Simulation summary

compound  space group  functional  result
Ag2Nb2S5  P21/m  r²SCAN+rVV10  cell volume (72 atoms) 1336 Å³; volume per atom 18.55 Å³
Cd2SeS  P-4m2  PET-MAD-S 1.6+D3(BJ) (machine-learned potential)  unit cell volume (4 atoms) 106.5 Å³
Ir3Sc4  R-3m  r2SCAN meta-GGA  cell volume V (hexagonal axes, Z = 3) 390.6 Å³; volume per atom 18.60 Å³
LuYHg6  R-3m  MACE-MPA-0 (machine-learned potential)  cell volume V (hexagonal axes, Z = 3) 561.0 Å³